DFT results

- trigonal NiIr₂F₉ (space group No. 150), at T = 300 K: r2SCAN+U percentage ratio of third-order to harmonic forces under classical thermal sampling 17, four-phonon scattering as a percentage of all scattering of heat-carrying phonons 14, coherences' conductivity κC as a percentage of total lattice thermal conductivity 12